Computed values

Compound, Symmetry, Method, ρλ product along the least favorable axis [×10⁻¹⁶ Ω m²]
YbIn2, "P63/mmc, hexagonal", r²SCAN, 68.0
MnAgAu6, "Amm2, orthorhombic", r²SCAN, 14.7
Ba2Ga2Ge, C2/m, r²SCAN, 78.6
MgZn2Ga5, "Immm, orthorhombic", r²SCAN, 14.4